Computed values

formula  symmetry  system  functional  remark  result
TiN on CdSe(000-1)  -  -  r2SCAN with HSE06 band edges  this method failed a lab check: a barrier's change between two contacts on one III–V crystal; this method failed a lab check: a barrier's change between two nitrides or other such compounds on Si or Ge  Schottky barrier to the conduction band 0.66 eV; Schottky barrier to the valence band 0.75 eV
InSmBa3S6  R-3c, No. 167  -  hybrid DFT (HSE06)  -  ε_inf 5.27; refraction index 2.29; birefringence 0.124; sub-bandgap reflectance 0.154; electronic contribution to the polarizability 41.3 Å³ per formula unit
L21 AlHfCu2  -  -  DFT (r2SCAN)  -  K0 149 GPa
barium hexaselenodiphosphate(IV)  P2_1/c, No. 14  V_{Se} center, 4e site (0.33, 0.52, 0.26)  r2SCAN+rVV10 with HSE06 band edges  -  N_unpaired (q = +2) 0.00; N_unpaired (q = +1) 1; N_unpaired (q = 0) 0.00
CdCuAgSiS4  I-4, No. 82  Al_{Si} center  r2SCAN with HSE06 band edges  -  N_unpaired (q = 0) 1; N_unpaired (q = -1) 0.00
Ag3F5  C2/m  -  DFT (r2SCAN)  -  magnetization M 0.1 μB per atom
Zn5AgSc4  P4/mmm, No. 123  -  DFT (r2SCAN)  -  stiffness matrix element C11 122 GPa; stiffness matrix element C12 69.4 GPa; stiffness matrix element C13 65.4 GPa; stiffness matrix element C33 128 GPa; stiffness matrix element C44 69.8 GPa; stiffness matrix element C66 76.3 GPa
monazite-type lanthanum chromate(V)  -  -  r2SCAN+U  -  elastic shear modulus 44 GPa; elastic modulus 115 GPa
UAuNaSe3  Cmcm, No. 63  -  r2SCAN+rVV10  -  cohesive energy 4.30 eV atom⁻¹; mass per unit volume 7.77 g/cm³; ΔEf with SOC -1.116 eV atom⁻¹
Mn2V2C3  R-3m, No. 166  (0001) face  DFT (r2SCAN)  -  surface energy 1.7 J m⁻²
Na2HfSe3  C2/m  -  DFT (r2SCAN)  -  computed E_gap 2.0 eV
Ti4MoCu3  P4mm  -  DFT (r2SCAN)  -  DOS within ~0.2 eV of EF 0.806 states/eV per atom
AgRhSc4  F-43m, No. 216  -  DFT (r2SCAN)  -  g(EF) 0.87 per eV per atom
PbC2O4·2H2O  Pnma, No. 62  -  r2SCAN+rVV10  -  mean Bader effective charge QB of Pb 1.53 e; mean Bader effective charge QB of H 0.61 e; mean Bader effective charge QB of C 1.76 e; mean Bader effective charge QB of O -1.25 e
ZrCuKS3  Cmcm, No. 63  S_{i} center, in the growth environment that most promotes this defect  r2SCAN with HSE06 band edges  further charges may be stable  formation energy with the Fermi level at midgap 1.55 eV
Ge3Si13  P1, No. 1  (1-23) face, terminated by GeSi7 over Ge2Si6, from the bulk band edges  hybrid DFT (HSE06)  -  surface ionisation energy 5.3 eV